Simulation summary

r2SCAN run on Hf1 Mn1 Nb1 [Imma, No. 74] finished: bulk modulus K = 122 GPa
PBEsol run on Ga1 O1 P1 S1 Se2 [P1, No. 1] finished: longitudinal acoustic velocity (polycrystalline average) = 3.485 km/s, polycrystalline shear wave velocity = 2.104 km/s, elastic Debye temperature θD = 246.1 K
r2SCAN run on Ge1 Ir1 Y1 [Pnma, No. 62] finished: bulk modulus K = 144 GPa
r2SCAN run on B2 C1 La1 [R-3m, No. 166] finished: average Bader charge of La = 1.64 e, average Bader charge of B = 0.38 e, average Bader charge of C = -2.40 e